Computed values

We ran DFT-r2SCAN on Nb5Pd4P4 [I4/m] and found that its average linear coefficient of thermal expansion (CTE) at 100 K is 5.4 ×10⁻⁶ K⁻¹, its average linear coefficient of thermal expansion (CTE) at 200 K is 7.9 ×10⁻⁶ K⁻¹, its average linear coefficient of thermal expansion (CTE) at 300 K is 8.7 ×10⁻⁶ K⁻¹, its average linear coefficient of thermal expansion (CTE) at 400 K is 9.0 ×10⁻⁶ K⁻¹, its average linear coefficient of thermal expansion (CTE) at 500 K is 9.2 ×10⁻⁶ K⁻¹ and its average linear coefficient of thermal expansion (CTE) at 700 K is 9.4 ×10⁻⁶ K⁻¹.
We ran DFT-r2SCAN on ordered ZnSe$_{0.5}$S$_{0.5}$ [P$\bar{4}$m2, #115] and found that its average linear coefficient of thermal expansion (CTE) at 100 K is 3.3 ×10⁻⁶ K⁻¹, its average linear coefficient of thermal expansion (CTE) at 200 K is 6.6 ×10⁻⁶ K⁻¹, its average linear coefficient of thermal expansion (CTE) at 300 K is 7.7 ×10⁻⁶ K⁻¹, its average linear coefficient of thermal expansion (CTE) at 400 K is 8.1 ×10⁻⁶ K⁻¹, its average linear coefficient of thermal expansion (CTE) at 500 K is 8.3 ×10⁻⁶ K⁻¹ and its average linear coefficient of thermal expansion (CTE) at 700 K is 8.4 ×10⁻⁶ K⁻¹.